First-principles data

1. CoAl2 in Fm-3m: HISS volume of the conventional unit cell (12 atoms) 172.3 Å³